Simulation summary

AgAuSb [P4/nmm, #129]; HSE06; volume: 21 Å³ per atom
Pb2Cd3S4Se [R3m, #160]; PBEsol; volume: 29 Å³ per atom
CsLaTe2 [P63/mmc, #194]; MACE-MPA-0 (machine-learned potential); volume: 44 Å³ per atom
Sr2InGeTe5 [Cmc21, #36]; r2SCAN+rVV10; volume: 33 Å³ per atom
PdGaBr6 [P-1, #2]; PBEsol; volume: 25 Å³ per atom
InAlWO6 [P-31c, #163]; MACE-MPA-0 (machine-learned potential); volume: 11 Å³ per atom
SrCu2O3 [Pmmn]; PBEsol; volume: 13 Å³ per atom
CuAgAl2C2O2Cl8 [P1, #1]; rVV10; volume: 24 Å³ per atom
InAlCl6 [C2, #5], ε_biax = +1% in the (001) plane; vdW-DF-cx; volume: 25 Å³ per atom
RbTlAgF6 [C2, #5]; r²SCAN; volume: 20 Å³ per atom
Ba4O3 [P-43m, #215], ε_biax = +2.4% in the (111) plane; MACE-MPA-0 (machine-learned potential); volume: 34 Å³ per atom
SrGeI4 [C2/m, #12]; r2SCAN+rVV10; volume: 40 Å³ per atom
NiCu [Pnma, #62]; r²SCAN; volume: 11 Å³ per atom
CuInSeS [Cc, #9]; HSE06; volume: 23 Å³ per atom
CsAgMn2I8 [R-3, #148]; r2SCAN+U+rVV10; volume: 39 Å³ per atom
Nb4Mn4Ni4GaSi3 [P-43m, #215]; r²SCAN (remark: doubtful); volume: 13 Å³ per atom